First-principles data

Compound & Space group & Theory & Result \\
\hline
RbTl3SnTe4 & P-43n & r2SCAN+rVV10 & unit cell volume 2834 Å³; number of formula units Z 8 \\
CuAuSn8 & C222 & SevenNet-0 (machine-learned potential) & unit cell volume (20 atoms) 509.1 Å³ \\
SrLa4Te5 & I4/mmm & GGA-PBEsol & unit cell volume (Z = 2) 661.6 Å³; volume per atom 33.08 Å³ \\
PtPdAgAl & P4mm & MS-PBEl & unit cell volume (4 atoms) 60.02 Å³ \\
Nb2RuCu & P4/mmm & MS-PBEl & unit cell volume 60.25 Å³; number of formula units Z 1 \\
TlHSe & P-1 & PET-MAD-S 1.6+D3(BJ) (machine-learned potential) & unit cell volume 155.9 Å³; number of atoms in the cell 6 \\
Mg8CrIr7F48 & R-3 & HSE & unit cell volume (hexagonal axes) 2542 Å³; number of atoms in the cell 192; volume per atom 13.24 Å³ \\
Sc4RuAg3 & P4/mmm & GGA-PBEsol & unit cell volume (Z = 1) 147.6 Å³ \\
MoW2O9 & Cmmm & GGA-PBE & unit cell volume 368.2 Å³; number of formula units Z 2 \\
L10 TiAl & - & r²SCAN & unit cell volume 32.11 Å³; number of atoms in the cell 2 \\
Y2SSe2 & Immm & r²SCAN & unit cell volume 279.0 Å³; number of atoms in the cell 10 \\
ZnSnSbBi & R3m & GGA-PBEsol & unit cell volume (hexagonal axes) 389.7 Å³; number of atoms in the cell 12 \\
ilmenite-type MnGeO3 & - & r2SCAN+U & unit cell volume (hexagonal axes, 30 atoms) 314.1 Å³ \\
YBa2Ag3O6 & P4/mmm & r²SCAN & unit cell volume 204.5 Å³; number of atoms in the cell 12 \\
MnSn & P6/mmm & r²SCAN & unit cell volume 120.5 Å³; number of atoms in the cell 6; volume per atom 20.08 Å³ \\
InGa2P3 & Imm2 & DFT-LDA & unit cell volume 254.7 Å³; number of formula units Z 2 \\
La3AcAl4O12 & R-3c & HSE & unit cell volume (hexagonal axes) 1315 Å³; number of formula units Z 6 \\
V3AuC2 & P-3m1 & r²SCAN & unit cell volume 338.7 Å³; number of formula units Z 5 \\
Ba2Pt2H & Pmmn & r²SCAN & unit cell volume (10 atoms) 269.4 Å³ \\
Ba(OH)2·H2O & Pmc21 & r2SCAN+rVV10 & unit cell volume (Z = 2) 158.9 Å³ \\
orthorhombic SrH2 & - & revTPSS & unit cell volume (12 atoms) 175.8 Å³ \\
TiVO4 & Pc & GGA-PBEsol & unit cell volume 120.7 Å³; number of formula units Z 2; volume per atom 10.06 Å³ \\
Hf3Ti3CoSeS & P-6 & r²SCAN & unit cell volume (9 atoms) 146.9 Å³ \\
LiTe2S & Cm & HISS & unit cell volume (Z = 2) 211.0 Å³ \\